DFT results

Formula  Space group  Theory  Result
Rb2PdC2  P-3m1  DFT-PBEsol  unit cell volume 128.7 Å³; number of formula units Z 1; volume per atom 25.73 Å³
Ni2GeSi  No. 31  DFT-PBEsol  unit cell volume 99.74 Å³; number of atoms in the cell 8
SnSiGe2  No. 115  DFT-PBEsol  conventional cell volume 98.94 Å³; number of formula units Z 1
ZnI2O6  No. 143  PBE+D3(BJ)  unit-cell volume (9 atoms) 128.6 Å³
barium mercury selenide Ba2HgSe2  No. 129  HSEsol  conventional cell volume 332.4 Å³; number of atoms in the cell 10
Ba2CrRuO6  P63mc  DFT-r2SCAN  conventional cell volume (20 atoms) 263.8 Å³; volume per atom 13.19 Å³
BaCd4Al12S21  Fmm2  DFT-r2SCAN  volume of the conventional unit cell (Z = 4) 3481 Å³; volume per atom 22.90 Å³
tin germanide SnGe  No. 69  SevenNet-0 (machine-learned potential)  unit cell volume (16 atoms) 385.8 Å³
NiSiN2  No. 33  DFT-r2SCAN  unit cell volume 160.3 Å³; number of formula units Z 4
zirconium tungsten oxide ZrWO4  No. 141  SevenNet-0 (machine-learned potential)  unit-cell volume (Z = 4) 267.8 Å³
K-Ag-Bi compound K2AgBi  No. 63  DFT-PBE  volume of the conventional unit cell 593.4 Å³; number of atoms in the cell 16; volume per atom 37.09 Å³
TiNiSi4  P4/mmm  MACE-MPA-0 (machine-learned potential)  volume of the conventional unit cell 89.24 Å³; number of formula units Z 1; volume per atom 14.87 Å³